First-principles data

Compound  Space group  System  Functional  Result  measured
low-temperature orthorhombic ammonia borane (NH3BH3)  -  -  r2SCAN+rVV10  avg. Bader vol. (N) 14.3 Å³; avg. Bader vol. (H) 7.2 Å³; avg. Bader vol. (B) 3.1 Å³  -
Cs2YAgAt6  Fm-3m  -  r2SCAN+rVV10  E_hull 34 meV per atom; mass density 6.17 g/cm^3; formation energy per atom including spin-orbit coupling -1.076 eV/atom  -
Hf3TaAl8  R3m  -  r2SCAN meta-GGA  formation energy -0.4 eV/atom  -
CrV2MoO6  R3  -1.6% biaxial strain in the (0001) plane  DFT (PBEsol)  net spin moment 0.1 μ_B/atom  -
I-42d CuAlS2(101) on P63/mmc BN(0001)  -  -  r2SCAN+rVV10 with HSE06 band edges  band offset VBM(CuAlS2) − VBM(BN) 0.54 eV; band offset CBM(CuAlS2) − CBM(BN) -1.84 eV  -
stannite CuZn2GaSe4  I-42m  Cu on Zn's site  DD-RSH-CAM  transition level ε(0/-) measured from the VBM 1.15 eV; transition level ε(0/-) measured down from the CBM 1.28 eV  -
Ca3Al2As4  C2/c  electrons  HSE06 with spin–orbit coupling  absolute Seebeck coefficient S(T = 300 K) at doping level N = 1e+18 cm⁻³ -522 μV/K; absolute Seebeck coefficient S(T = 300 K) at doping level N = 1e+19 cm⁻³ -325 μV/K; absolute Seebeck coefficient S(T = 300 K) at doping level N = 1e+20 cm⁻³ -140 μV/K; absolute Seebeck coefficient S(T = 300 K) at doping level N = 1e+21 cm⁻³ -67 μV/K  -
VFe3As4  Pm  -  HSE06 hybrid DFT  calculated E_gap 0.0 eV  -
Na7Mg8CdOF23  Pm  -  r2SCAN+rVV10  formation energy -3.5 eV/atom  -
YCuTe2  P2/m  -  r2SCAN meta-GGA  net spin moment 0.0 μ_B/atom  -
Zr (zirconium)  P63/mmc  (0001) facet, terminated by Zr over Zr  r2SCAN meta-GGA  WF 4.3 eV  Zr (α, P63/mmc): work function = 4.05 eV
Sr4Pt2Au  R-3m  Ga substituting for Pt, 12.5% Ga  r2SCAN meta-GGA  unit cell dimension a 5.262 Å; cell parameter along the c axis 25.93 Å; mean dopant–neighbour distance over the 8 closest atoms 3.295 Å; relative change in volume per atom 1.502 %  -